Calculated properties

Crystal  Symmetry  Functional  Softest optical mode frequency at q = 0 (negative if unstable) [cm^-1]  Average linear thermal expansion coefficient at 300 K [10⁻⁶/K]  Thermodynamic Grüneisen parameter γth at 300 K  Isobaric heat capacity at 300 K [J/(mol K)]  Entropy S at T = 298.15 K [J/(mol K)]
Sc3PbC  Pm-3m  PBEsol  126.3  8.635  1.365  111.35  137.30